Computed values

crystal & symmetry & system & method & remark & result \\
\hline
monoclinic Ba2Bi2O5 & P21/c, no. 14 & O vacancy, site 4e at 0.31 0.73 0.96 & DD-RSH-CAM & further charges may be stable & (0/+2) defect level above the top of the valence band 2.52 eV; (0/+2) defect level below the bottom of the conduction band 1.31 eV \\
tetragonal CuAl3As2Se2 & P-4m2, no. 115 & C substituting for As & HSE06 & - & (−1/0) defect level above the top of the valence band 0.14 eV; (−1/0) defect level below the bottom of the conduction band 1.89 eV \\
orthorhombic As2O5 & - & Mn substituting for As, site 4a at 0.12 0.03 0.28 & HSE06 & - & (0/+1) defect level above the top of the valence band 0.75 eV; (0/+1) defect level below the bottom of the conduction band 3.02 eV; (−1/0) defect level above the top of the valence band 2.40 eV; (−1/0) defect level below the bottom of the conduction band 1.37 eV; (−2/−1) defect level above the top of the valence band 3.31 eV; (−2/−1) defect level below the bottom of the conduction band 0.46 eV \\
monoclinic BiBO3 & P21/c, no. 14 & Be substituting for B & r2SCAN with HSE06 band edges & further charges may be stable & (−1/0) defect level above the top of the valence band 0.39 eV; (−1/0) defect level below the bottom of the conduction band 4.04 eV \\
rhombohedral CuAlP2Se6 & R3, no. 146 & P vacancy & HSE06 & - & (−3/−2) defect level above the top of the valence band 2.17 eV; (−3/−2) defect level below the bottom of the conduction band 0.09 eV \\
CuPt-ordered InGaP2 & R3m & Sn on In's site & r2SCAN with HSE06 band edges & - & (0/+1) defect level above the top of the valence band 1.47 eV; (0/+1) defect level below the bottom of the conduction band 0.01 eV \\
hexagonal BaTe & P63/mmc, no. 194 & H in an interstitial position & HSE06 & - & (−1/+1) defect level above the top of the valence band 0.80 eV; (−1/+1) defect level below the bottom of the conduction band 1.21 eV \\
BeSiAsP & Cc & Si vacancy & HSE06 & further charges may be stable & (+1/+2) defect level above the top of the valence band 0.26 eV; (+1/+2) defect level below the bottom of the conduction band 1.45 eV; (0/+1) defect level above the top of the valence band 0.67 eV; (0/+1) defect level below the bottom of the conduction band 1.04 eV; (−2/0) defect level above the top of the valence band 1.70 eV; (−2/0) defect level below the bottom of the conduction band 0.01 eV \\
monoclinic AgZnGaTe3 & Cm, no. 8 & Sr substituting for Ag & HSE06 & - & (0/+1) defect level above the top of the valence band 0.96 eV; (0/+1) defect level below the bottom of the conduction band 0.01 eV \\
α-quartz SiO2 & P3221 & interstitial F & r2SCAN with HSE06 band edges & - & (0/+1) defect level above the top of the valence band 1.27 eV; (0/+1) defect level below the bottom of the conduction band 6.51 eV; (−1/0) defect level above the top of the valence band 2.15 eV; (−1/0) defect level below the bottom of the conduction band 5.63 eV \\
Y(CN2)F & P21/m & F vacancy & DD-RSH-CAM & - & (0/+1) defect level above the top of the valence band 4.66 eV; (0/+1) defect level below the bottom of the conduction band 1.08 eV; (−1/0) defect level above the top of the valence band 4.97 eV; (−1/0) defect level below the bottom of the conduction band 0.77 eV \\
4H-SiC & P63mc & Ge on Si's site next to interstitial O & HSE06 & - & (0/+1) defect level above the top of the valence band 0.26 eV; (0/+1) defect level below the bottom of the conduction band 2.88 eV; (−2/0) defect level above the top of the valence band 2.50 eV; (−2/0) defect level below the bottom of the conduction band 0.64 eV \\
trigonal AlSnSbO6 & P-31c, no. 163 & Sb vacancy & HSE06 & further charges may be stable & (−1/0) defect level above the top of the valence band 2.21 eV; (−1/0) defect level below the bottom of the conduction band 1.35 eV; (−2/−1) defect level above the top of the valence band 2.83 eV; (−2/−1) defect level below the bottom of the conduction band 0.73 eV \\
PbUO4 & Pbcm & interstitial H & DD-RSH-CAM & - & (0/+1) defect level above the top of the valence band 1.72 eV; (0/+1) defect level below the bottom of the conduction band 2.39 eV \\
La–Si–O glass (18.2 at.% La, 18.2 at.% Si and 63.6 at.% O) & - & Fe substituting for Si, mean over sites & HSE06 & this method failed its lab check; a learned potential made the glass & (−1/0) defect level above the top of the valence band 1.55 eV; (−1/0) defect level below the bottom of the conduction band 4.28 eV; (−2/−1) defect level above the top of the valence band 3.88 eV; (−2/−1) defect level below the bottom of the conduction band 1.96 eV \\
m-HfO2 & - & Ca–Ta defect pair (Ca_Hf–Ta_Hf) & HSE06 & - & (−2/−1) defect level above the top of the valence band 5.02 eV; (−2/−1) defect level below the bottom of the conduction band 0.67 eV; (−3/−2) defect level above the top of the valence band 5.64 eV; (−3/−2) defect level below the bottom of the conduction band 0.05 eV \\
Zn3BeS4 & I-42m & Li on Be's site & DD-RSH-CAM & - & (−1/+1) defect level above the top of the valence band 0.69 eV; (−1/+1) defect level below the bottom of the conduction band 3.99 eV \\
triclinic ZnIn2Te3Se & P1, no. 1 & Li substituting for Zn & HSE06 & - & (−1/0) defect level above the top of the valence band 0.04 eV; (−1/0) defect level below the bottom of the conduction band 1.60 eV \\
monoclinic CaBi2O4 & C2/c, no. 15 & Ni substituting for Ca, site 8f at 0.21 0.21 0.34 & HSE06 & - & (0/+1) defect level above the top of the valence band 0.86 eV; (0/+1) defect level below the bottom of the conduction band 2.81 eV \\
beta-Si3N4 & - & B–O defect pair (B_Si–O_i) & PBE0 & B_Si–O_i(0) can rearrange into a lower defect; B_Si–O_i can rearrange into a lower defect & (−1/0) defect level above the top of the valence band 1.65 eV \\
trigonal SrMg2As2 & P-3m1, no. 164 & La substituting for Sr & r2SCAN+rVV10 with HSE06 band edges & further charges may be stable & (0/+1) defect level above the top of the valence band 1.92 eV; (0/+1) defect level below the bottom of the conduction band 0.03 eV \\
cubic ordered ZnTe0.125Se0.875 & F-43m, no. 216 & N substituting for Te & r2SCAN with HSE06 band edges & - & (−1/0) defect level above the top of the valence band 0.10 eV; (−1/0) defect level below the bottom of the conduction band 2.02 eV \\
tetragonal BaTiO3 & P4mm & Ti vacancy & r2SCAN with HSE06 band edges & By its imaginary polar vibration the perfect crystal would distort at 0 K, and these numbers are for the undistorted form & (−4/+1) defect level above the top of the valence band 0.94 eV; (−4/+1) defect level below the bottom of the conduction band 2.38 eV \\
ScI3 & R-3 & interstitial Cu & r2SCAN+rVV10 with HSE06 band edges & further charges may be stable & (+1/+2) defect level above the top of the valence band 0.18 eV; (+1/+2) defect level below the bottom of the conduction band 2.86 eV; (0/+1) defect level above the top of the valence band 2.44 eV; (0/+1) defect level below the bottom of the conduction band 0.60 eV \\